Computed values

HSE06 run on YTiZrIr2 (I-4m2, no. 119) finished: volume of the conventional unit cell (Z = 2) = 205.5 Å³
LDA run on ordered Sr0.5Ca0.5PbTe0.5Se0.5S (Pm, no. 6) finished: volume of the conventional unit cell (8 atoms) = 219.4 Å³
MACE-MPA-0 (machine-learned potential) run on Mg4Pt2GaSn (P-6m2, no. 187) finished: volume of the conventional unit cell (Z = 1) = 151.8 Å³
MACE-MPA-0 (machine-learned potential) run on TiPdSi (P6_3mc, no. 186) (remark: doubtful: it relaxed to a cell whose proportions differ from the given one's by over 8%) finished: volume of the conventional unit cell (Z = 2) = 89.59 Å³
EAM (force field) run on TiAgAl2 (P4/mmm, no. 123) (remark: doubtful: it relaxed to a cell whose proportions differ from the given one's by over 8%) finished: volume of the conventional unit cell = 69.19 Å³, number of atoms in the cell = 4
r²SCAN run on Ca4HfN4 (P-1, no. 2) finished: volume of the conventional unit cell (Z = 2) = 301.9 Å³, volume per atom = 16.77 Å³
r²SCAN run on AgCu2Al3In (Amm2, no. 38) finished: volume of the conventional unit cell (28 atoms) = 444.6 Å³, volume per atom = 15.88 Å³
WC run on tetragonal perovskite KNbO3 finished: volume of the conventional unit cell (Z = 1) = 64.24 Å³